Simulation summary

rev-vdW-DF2 predicts that a two-dimensional structure of Hf₃SnS₈ (P2/m, #10) (N = 2 layers) has a surface IP of 6.69 eV. hybrid DFT (HSE06) predicts that InGaAlP₃ (010) (Cc, #9) (17.8 Å thick layer) has a specific surface energy of 0.87 J/m^2. PBE0 predicts that the (F_O + V_Si) complex in Si₂N₂O (Cmc2₁, #36) (remark: the host may rearrange around F_O–v_Si(+1); the host may rearrange around F_O–v_Si(0)) has a (+1/0) donor level above the valence band of 2.87 eV. CHGNet 0.3.0 (machine-learned potential) predicts that CuPbBi (F-43m) (at 3 GPa) has a lowest ω_opt(Γ) (< 0 if imaginary) of 49.93 cm⁻¹. DFT (r2SCAN) predicts that V₂Ni₃Ga (Cmmm, #65) has a G-modulus of 72.4 GPa, a Young's modulus (Y) of 192 GPa, a Poisson coefficient of 0.33, a D_calc of 7.95 g/cm^3, a bulk modulus (K) of 181 GPa and a Ranganathan–Ostoja-Starzewski anisotropy index of 2.8. DFT (r2SCAN) predicts that Ta₂V₃Rh (P6₃/mmc, #194) has a CIE 1976 lightness of 82, an a* (CIELAB colour) of -1, a CIELAB b* of 0.00 and a chroma C* of 1. r²SCAN+rVV10 gives the 237Np Mössbauer resonance in Tl₂Sc₂NpS₆ (C2/m, #12) a Np Mössbauer isomer shift with respect to NpAl₂ of -5 mm/s. r²SCAN+rVV10 gives Na₃PrHo₂Se₆ (C2/m, #12) (remark: 4f levels left out) an energy above the hull (EAH) of 6 meV/atom and a D_calc of 5.47 g/cm^3. optB88-vdW predicts that UPd₄Sn (F4̄3m, #216) has a total magnetic moment per atom of 0.34 μB/atom. hybrid DFT (HSE06) predicts that BaNd₂CoO₅ (011) (Immm, #71) (outermost layer a half-occupied layer of Ba, subsurface O, from the bulk band edges) (remark: 4f levels left out) has a surface IP of 3.35 eV. DFT (r2SCAN) gives Y₂ScN₃ (Pnma, #62) a ΔHf of -1.83 eV atom⁻¹. AM05 predicts that the point defect Zn_Au (site 2 of 4) in Pt₂PdAu₉ (P4/mmm, #123) (substitution level 1/18) (remark: doubtful: it includes the strain energy of another functional's geometry) has an energy of substitution of -1.10 eV. DFT (r2SCAN) predicts that SrBe3O4 (P-62c) has an incompressibility of 148 GPa. DFT (r2SCAN) gives LaAuO2 (Immm) a splitting of the top two valence bands of 0.63 eV. DFT (r2SCAN) predicts that Mn₂Ni₂GaAs (111) (P2₁/m, #11) has a specific surface energy of 1.27 J/m^2. r²SCAN-L predicts that TiMn₂S₆ (C2/m, #12) has an electronic DOS in a window of about ±0.2 eV centered on the Fermi energy of 0.184 states/eV per atom, a spin polarization near the Fermi level of -23.73 % and a largest local spin magnetic moment μ_spin of 2.825 Bohr magnetons. DFT (r2SCAN) predicts that Rb₂SrP₄O₁₂ (I4̄, #82) has a volume of 15.7 Å3/atom. PET-OMAD-S (machine-learned potential) predicts that MgIrZn (I4mm, #107) has an elastic constant C44 of 84.71 GPa, a VRH Poisson's ratio of 0.282, a polycrystalline longitudinal sound velocity of 4.237 km/s, an isotropic aggregate VS of 2.335 km/s and a Debye characteristic temperature from elastic data of 316.3 K. DFT-PBEsol predicts that CaBi₂ZrO₆ (R3̄, #148) (remark: without LO-TO splitting) has an ω_max(Γ) of 649 cm⁻¹. DFT (r2SCAN) predicts that Ba₂AgIn₄Sn₃ (P4̄m2, #115) has an average atomic basin volume of barium from Bader analysis of 30.5 Å3, an average atomic basin volume of silver from Bader analysis of 27.9 Å3, an average atomic basin volume of indium from Bader analysis of 28.4 Å3 and an average atomic basin volume of tin from Bader analysis of 33.8 Å3. DFT (r2SCAN) gives Ti₆PdAs₂ (P6̄2m, #189) an interband contribution to ε2 at 0.5 eV of 53, an interband contribution to ε2 at 0.75 eV of 41, an interband contribution to ε2 at 1 eV of 36, an interband contribution to ε2 at 1.25 eV of 43, an interband contribution to ε2 at 1.5 eV of 33 and an interband contribution to ε2 at 2 eV of 22. hybrid DFT (HSE06) predicts that LaAu2Cd2 (I4/mmm) has a ΔHf of -0.58 eV atom⁻¹. PET-OMat-S (machine-learned potential) predicts that TaCo₃Zn₂ (P4/mmm, #123) has a G_Hill of 61.17 GPa, a Hill-averaged Young's modulus of 163.4 GPa, an elastic constant C11 of 211.5 GPa, an elastic constant C12 of 176.3 GPa, an elastic constant C13 of 116.9 GPa and an elastic constant C33 of 247.6 GPa. G0W0@HSE06 gives hexagonal YAlO3 (P63/mmc) (on the r2SCAN structure) a calculated Eg of 6.56 eV. DFT (r2SCAN) predicts that Ni2SnTe (P-6m2) has a ΔHf of -0.22 eV atom⁻¹. DFT (r2SCAN) gives RbAg₂TiF₈ (P1̄, #2) a magnetisation μ0M of 0.059 T. DFT (r2SCAN) gives MgIn₂SnO₆ (R3, #146) (at T = 300 K) a 50% thermal conductivity accumulation frequency of 61 cm⁻¹ and a 90% thermal conductivity accumulation frequency of 112 cm⁻¹. r²SCAN shifted to the HSE06 gap gives NaPO₃NH₃ (P6₃, #173) a long-wavelength limit of the optical refractive index n∞ of 1.56, an ε∞ of 2.42, a real part of the complex refractive index at 589 nm of 1.57, a Δn(λ → ∞) of 0.047, a birefringence value (Δn) at λ = 589 nm of 0.048 and an Abbe number of 79. r²SCAN+rVV10 with HSE06 band edges gives a SrHg(110) contact to Cu₂SnS₃(010) (remark: this method failed a lab check: a barrier's change between two metals on one substrate) a φBn of -0.31 eV and a φBp of 0.91 eV. r²SCAN+rVV10 predicts that La₆Ge₂BiTe₃ (C2/m, #12) has a size of the Bi NMR quadrupolar coupling CQ of 59.6 MHz and a highest nuclear quadrupole resonance frequency of bismuth of 9.87 MHz. r²SCAN+rVV10 with HSE06 band edges predicts that the LiB₃O₅(210)/Ca₃Ti₂O₇(100) heterointerface has a valence band offset of LiB₃O₅ with respect to Ca₃Ti₂O₇ of -1.97 eV and a conduction band offset of LiB₃O₅ with respect to Ca₃Ti₂O₇ of 2.42 eV. DFT (r2SCAN) gives RuPd₄Al₅ (P4/mmm, #123) a plasma frequency ωp of 5.93 eV, a root-mean-square Fermi velocity of 8.61 ×10⁵ m/s, a ρλ of 12.2 ×10⁻¹⁶ Ω m², a minimum plasma frequency of 4.49 eV, a largest principal plasma frequency of 6.54 eV and a product of resistivity and electron mean free path along the most favourable axis of 10.0 ×10⁻¹⁶ Ω m².